Al1 Mg2 O8 Sc3 (R-3m)
functional: PBEsol
volume of the unit cell (hexagonal axes, Z = 3): 474.4 Å³

H5 Ir1 Sr2 (I4mm)
functional: HSE06
volume of the unit cell (Z = 2): 222.5 Å³

ordered HfSnS3.5Se0.5 (Cm)
functional: PET-MAD-S 1.6 (machine-learned potential)
volume of the unit cell: 571.4 Å³
number of atoms in the cell: 24

F4 Ge9 Se16 (P1)
functional: r2SCAN+rVV10
volume of the unit cell: 751.1 Å³
number of formula units Z: 1

ordered Ba1.5Sr0.5MgSi2O7 (Cm)
functional: rigid-ion Morse (force field)
volume of the unit cell (48 atoms): 740.2 Å³
volume per atom: 15.42 Å³

Rb1 Sb1 Te2 (R3m)
functional: r2SCAN
volume of the unit cell (hexagonal axes, Z = 3): 454.0 Å³

H2 O3 Zn2 (P-3m1)
functional: r2SCAN+D3(BJ)
volume of the unit cell: 59.58 Å³
number of atoms in the cell: 7

chalcopyrite silver aluminium diselenide
functional: LDA
volume of the unit cell: 372.3 Å³
number of atoms in the cell: 16
volume per atom: 23.27 Å³

Al6 As6 Bi1 In2 Sb1 (Cm)
functional: PET-MAD-S 1.6+D3(BJ) (machine-learned potential)
volume of the unit cell (32 atoms): 825.1 Å³

MnBe3 (Pm-3m)
functional: PBEsol
volume of the unit cell: 33.48 Å³
number of atoms in the cell: 4

Fe3 Ni2 (P4/mmm)
functional: MACE-MPA-0 (machine-learned potential)
volume of the unit cell (Z = 2): 115.1 Å³
volume per atom: 11.51 Å³

Pb3Si4C3 (R3m)
functional: r2SCAN
volume of the unit cell (hexagonal axes, 30 atoms): 603.1 Å³
volume per atom: 20.10 Å³

Mn3 P1 (I4/mmm)
functional: r2SCAN
volume of the unit cell: 94.96 Å³
number of formula units Z: 2

Hf2TaC3 (Pnma)
functional: r2SCAN
volume of the unit cell (24 atoms): 286.8 Å³
volume per atom: 11.95 Å³

As1 Ga1 In1 P1 (Pmc21)
functional: PBE
volume of the unit cell: 199.9 Å³
number of formula units Z: 2

Sr3Sc2Cu2O5Se2 (I4/mmm)
functional: r2SCAN
volume of the unit cell (Z = 2): 448.5 Å³